Simulation summary

compound	method	remark	mass density [g/cm3]
58SiO$_2$·35SrO·7BaO glass	r2SCAN+rVV10	a learned potential made the glass	3.45